First-principles data

With DFT (r2SCAN), we obtain for ordered HgS₀.₂Se₀.₂Te₀.₆ in R3m (+2% uniaxial strain along [0001]) a lowest Γ-point phonon frequency excluding acoustic modes (imaginary reported as negative) of 14.27 cm^-1.

Calculations on InCu₃Se₂ in C2/m with hybrid DFT (HSE06) yield a theoretical minimum direct energy gap of 0.880 eV and a direction-averaged hole mass m_h (harmonic mean) of 0.433 m0.

With hybrid DFT (HSE06), we obtain for the (010) facet of BCBF (BaCa(BO₃)F) in Cm (O-terminated, with CaF beneath, from the bulk band edges) a conduction band minimum below the vacuum level of 0.99 eV.

With DFT (r2SCAN), we obtain for Fr₂CuAgTiTe₄ in C222 (remark: without LO-TO splitting) a highest Γ-point phonon frequency of 283 cm^-1.

With an optimally tuned hybrid (PBE-based, with a spin-orbit correction), we obtain for Ba₄SiP₄ in P-43n a theoretical E_g^dir − E_g (optimally tuned hybrid) of 0.00 eV.

With anisotropic Eliashberg theory in r2SCAN, we obtain for ScGeSi in Cmcm an anisotropic Migdal–Eliashberg critical temperature T_c (r²SCAN, SOC-corrected where applicable) of 0.6 K.

With r2SCAN + spin-orbit coupling, we obtain for AgPtAsS2 in Cmc21 (remark: The undoped crystal's own electrons and holes change the coefficient by 10 μV/K or more up to 10¹⁸ per cm³ at 300 K, up to 10¹⁹ at 600 K and up to 10²⁰ at 900 K, and the second set's often at heavier doping and lower temperature too. Those values, of which some even have their sign reversed, hang on the gap, and on giving electrons and holes the same relaxation time. r2SCAN usually makes a gap too narrow. HSE06 gives these bands a gap of 0.69 eV) a relaxation-time-normalized electrical conductivity of the undoped crystal parallel to the a axis at 300 K of 0.040 ×10¹⁸ per Ω m s, a relaxation-time-normalized electrical conductivity of the undoped crystal parallel to the a axis at 600 K of 0.90 ×10¹⁸ per Ω m s, a relaxation-time-normalized electrical conductivity of the undoped crystal parallel to the a axis at 900 K of 3.4 ×10¹⁸ per Ω m s, a σ_b/τ (undoped, 300 K) of 0.021 ×10¹⁸ per Ω m s, a σ_b/τ (undoped, 600 K) of 0.46 ×10¹⁸ per Ω m s and a σ_b/τ (undoped, 900 K) of 1.8 ×10¹⁸ per Ω m s.

Calculations on MnFeRhGe in Pmn2₁ with DFT (r2SCAN) yield a G of 62.1 GPa, a Young's modulus (Y) of 164 GPa, a Poisson's ratio of 0.32, a ρ_calc of 9.05 g cm⁻³, a K of 149 GPa and a universal elastic anisotropy index of 2.0.

With DFT (LDA), we obtain for Lu2AsPO8 in I-4m2 an E_form of -2.97 eV per atom.

With r2SCAN+rVV10, we obtain for Pnma NaMgF3(010) on Pbcn BiVO4(010) a work of separation of 1.14 J/m², a shortest distance across the interface of 2.11 angstrom and an interfacial dipole energy of -0.217 eV.

Calculations on a randomly mixed alloy of Y₀.₆₆₇Sc₅.₃₃₃WO₁₂ in R-3 with hybrid DFT (HSE06) yield a bandgap calculated with spin–orbit coupling (SOC) of 4.60 eV, a theoretical direct gap E_g^dir of 4.84 eV, a theoretical band-gap bowing of -0.01 eV and a band gap bowing with SOC of 0.08 eV.

With hybrid DFT (HSE06), we obtain for C₁₅H₁₀Cl₂O₂ in P-1 a theoretical band gap E_g of 2.48 eV.